First-principles data

| crystal | space group | method | result |
|---|---|---|---|
| BaRuCl6 | R-3m | r2SCAN+rVV10 | unit-cell volume (hexagonal axes) 600.7 Å³; number of formula units Z 3; volume per atom 25.03 Å³ |
| tetragonal Ni2PdZn3 | P4/mmm | DFT (r2SCAN) | unit-cell volume (6 atoms) 74.14 Å³ |
| orthorhombic V2B3 | Cmcm | DFT-PBEsol | unit-cell volume (Z = 4) 163.8 Å³ |
| orthorhombic SiO2 | Pna21 | Vashishta (force field) | unit-cell volume (12 atoms) 169.1 Å³; volume per atom 14.10 Å³ |
| Sc2AlInO6 | R3 | DFT-PBE | unit-cell volume (hexagonal axes, 30 atoms) 341.4 Å³ |
| NaLiI6O16 | P-4 | DFT-PBE | unit-cell volume 394.7 Å³; number of atoms in the cell 24 |
| hexagonal MgCdCu3Al | P63mc | PET-OMAD-S (machine-learned potential) | unit-cell volume (Z = 2) 172.9 Å³ |
| orthorhombic Ta7Si | Pmmm | DFT (r2SCAN) | unit-cell volume 558.4 Å³; number of formula units Z 4 |